Computed values

Calculations on Rh2TeSCl2 (Cm) with HSE06 yield a theoretical band gap of 1.8 eV.
Calculations on Ti₂Pt₃Ni₃ (Pmmm) (+1% uniaxial strain along [010]) with HSE06 yield a theoretical band gap of 0.0 eV.
Calculations on δ′-niobium mononitride (P6₃/mmc) (+3.38% shear strain between [0001] and [1-100]) with HSE06 yield a theoretical band gap of 0.0 eV. In the lab, unstrained NbN (phase not stated) shows a band gap of 0 eV (a metal, no gap).
With HSE06, we obtain for K2Pd3Se4 (Fmmm) a theoretical band gap of 1.4 eV.